Calculations on ζ-dimanganese nitride with r2SCAN meta-GGA yield a phonon cutoff frequency of 578 cm^-1, a first moment of the normalized phonon density of states of 278 cm^-1, a Debye characteristic temperature from the first moment of the phonon spectrum of 534 K, a largest phonon band gap of 61 cm^-1, a zero-point vibrational energy (ZPVE) of 51.8 meV per atom and an isochoric specific heat capacity (298 K) of 0.510 kJ/(kg K).
Calculations on orthorhombic PbHoCuSe₃ (Pnma) with r2SCAN meta-GGA yield a phonon cutoff frequency of 202 cm^-1, a first moment of the normalized phonon density of states of 110 cm^-1, a Debye characteristic temperature from the first moment of the phonon spectrum of 211 K, a largest phonon band gap of 0 cm^-1, a zero-point vibrational energy (ZPVE) of 20.5 meV per atom and an isochoric specific heat capacity (298 K) of 0.216 kJ/(kg K).
Calculations on monoclinic SrGa₄O₇ (C2/c) with r2SCAN meta-GGA yield a phonon cutoff frequency of 854 cm^-1, a frequency of the highest longitudinal optical (LO) mode at the Γ point of 854 cm^-1, a first moment of the normalized phonon density of states of 365 cm^-1, a Debye characteristic temperature from the first moment of the phonon spectrum of 700 K, a largest phonon band gap of 63 cm^-1 and a zero-point vibrational energy (ZPVE) of 67.8 meV per atom.
Calculations on tetragonal Hf₂ZrPt₄Sb₄ (I4̄2m) with r2SCAN meta-GGA yield a phonon cutoff frequency of 224 cm^-1, a frequency of the highest longitudinal optical (LO) mode at the Γ point of 224 cm^-1, a first moment of the normalized phonon density of states of 137 cm^-1, a Debye characteristic temperature from the first moment of the phonon spectrum of 263 K, a largest phonon band gap of 10 cm^-1 and a zero-point vibrational energy (ZPVE) of 25.5 meV per atom.
With r2SCAN meta-GGA, we obtain for orthorhombic Sr₂ScAlS₅ (Cmc2₁) a phonon cutoff frequency of 522 cm^-1, a frequency of the highest longitudinal optical (LO) mode at the Γ point of 522 cm^-1, a first moment of the normalized phonon density of states of 213 cm^-1, a Debye characteristic temperature from the first moment of the phonon spectrum of 408 K, a largest phonon band gap of 36 cm^-1 and a zero-point vibrational energy (ZPVE) of 39.6 meV per atom.
With r²SCAN+U, we obtain for trigonal SrCoIrO₆ (P312) (remark: may be too low, without LO-TO splitting) a phonon cutoff frequency of 738 cm^-1.
With r²SCAN+rVV10, we obtain for rhombohedral Zn₂TeSe (R3m) a phonon cutoff frequency of 238 cm^-1, a frequency of the highest longitudinal optical (LO) mode at the Γ point of 238 cm^-1, a first moment of the normalized phonon density of states of 140 cm^-1, a Debye characteristic temperature from the first moment of the phonon spectrum of 269 K, a largest phonon band gap of 0 cm^-1 and a zero-point vibrational energy (ZPVE) of 26.1 meV per atom.
Calculations on Ag2MnSb2S6 (C2/m) with r2SCAN meta-GGA yield a phonon cutoff frequency of 289 cm^-1, a first moment of the normalized phonon density of states of 151 cm^-1, a Debye characteristic temperature from the first moment of the phonon spectrum of 289 K, a largest phonon band gap of 0 cm^-1, a zero-point vibrational energy (ZPVE) of 28.0 meV per atom and an isochoric specific heat capacity (298 K) of 0.369 kJ/(kg K).
With r2SCAN meta-GGA, we obtain for rhombohedral Ba₃Tm₄O₉ (R32) a phonon cutoff frequency of 694 cm^-1, a frequency of the highest longitudinal optical (LO) mode at the Γ point of 694 cm^-1, a first moment of the normalized phonon density of states of 255 cm^-1, a Debye characteristic temperature from the first moment of the phonon spectrum of 490 K, a largest phonon band gap of 0 cm^-1 and a zero-point vibrational energy (ZPVE) of 47.5 meV per atom.
With r²SCAN+rVV10, we obtain for orthorhombic CsDyCdSe₃ (Cmcm) a phonon cutoff frequency of 222 cm^-1, a frequency of the highest longitudinal optical (LO) mode at the Γ point of 222 cm^-1, a first moment of the normalized phonon density of states of 111 cm^-1, a Debye characteristic temperature from the first moment of the phonon spectrum of 213 K, a largest phonon band gap of 0 cm^-1 and a zero-point vibrational energy (ZPVE) of 20.6 meV per atom.
With r²SCAN+rVV10, we obtain for trigonal BaCd₂P₂ (P3̄m1) a phonon cutoff frequency of 289 cm^-1, a frequency of the highest longitudinal optical (LO) mode at the Γ point of 284 cm^-1, a first moment of the normalized phonon density of states of 151 cm^-1, a Debye characteristic temperature from the first moment of the phonon spectrum of 290 K, a largest phonon band gap of 47 cm^-1 and a zero-point vibrational energy (ZPVE) of 28.1 meV per atom.
With r2SCAN meta-GGA, we obtain for tetragonal Mn₂FeGe₅ (P4̄n2) (remark: may be too low, without LO-TO splitting) a phonon cutoff frequency of 330 cm^-1.